DFT results

formula, symmetry, system, method, result, measured
magnesium beryllium nitride MgBe2N2, P-3m1, -0.5% uniaxial strain along [0001], DFT (PBEsol), lowest q = 0 optical phonon frequency ν_opt (minus sign if imaginary) 328.0 cm⁻¹; mean κ_lat (T = 300 K) 42.65 W/m·K; κph(300 K) perpendicular to the c axis 48.75 W/m·K; κL along the c axis at room temperature 30.44 W/m·K; directionally averaged lattice thermal conductivity at room temperature without isotope scattering 44.77 W/m·K, -
Nowotny–Juza LiZnN, -, +1.5% biaxial strain in the (111) plane, DFT (PBEsol), lowest q = 0 optical phonon frequency ν_opt (minus sign if imaginary) 316.0 cm⁻¹; mean κ_lat (T = 300 K) 12.79 W/m·K; κph(300 K) perpendicular to the c axis 12.51 W/m·K; κL along the c axis at room temperature 13.36 W/m·K; directionally averaged lattice thermal conductivity at room temperature without isotope scattering 14.49 W/m·K, -
2H-AlN, -, "-4.5% uniaxial strain along [11-20], other dimensions held", DFT (PBE), lowest q = 0 optical phonon frequency ν_opt (minus sign if imaginary) 223.1 cm⁻¹; mean high-frequency relative permittivity 4.481, unstrained AlN (P63mc): electronic permittivity 4.6
TaMoCAs, P3m1, -, DFT (PBEsol), lowest q = 0 optical phonon frequency ν_opt (minus sign if imaginary) 152.8 cm⁻¹; basal-plane resistivity due to electron-phonon scattering at room temperature 65.48 micro-ohm cm; phonon resistivity ρph parallel to c at room temperature 42.65 micro-ohm cm; electron-phonon interaction constant lambda 0.437; electron mean free path at room temperature 4.939 nm, -